Simulation summary

At the r²SCAN+D4 level, Cu2SbPS8 [C2] shows a volume per atom of 25 Å³ per atom.

At the DFT (r2SCAN) level, pyrochlore Hg₂Nb₂O₇ shows a compression modulus of 168 GPa.